Simulation summary

When rutile HfO2 [P42/mnm] (no spin) is calculated with r2SCAN+rVV10, the formation energy from the elements is -3.81 eV per atom. Measurements on HfO2 (phase not stated) find a formation enthalpy of -1118 kJ/mol (298 K).
We ran MACE-MPA-0 (machine-learned potential) on MgCd3Ta2Pd18 [I4mm, no. 107] and found that its formation energy from the elements is -0.41 eV per atom.
When LiCoMnO4 [P4_122, no. 91] is calculated with r2SCANh, the formation energy from the elements is -1.92 eV per atom.
When Sc4O [Pm-3m, no. 221] is calculated with r²SCAN, the formation energy from the elements is -1.18 eV per atom.
We ran r²SCAN on NdRuSn3 [Pm-3n, no. 223] and found that its formation energy from the elements is -0.51 eV per atom.
We ran r²SCAN on MgSi3 [P2_1/m, no. 11] and found that its formation energy from the elements is -0.02 eV per atom.
When ordered AlSb0.75As0.25 [P-43m, no. 215] is calculated with revTPSS, the formation energy from the elements is -0.16 eV per atom.
When W2B3 [Cmcm, no. 63] is calculated with r²SCAN, the formation energy from the elements is -0.19 eV per atom.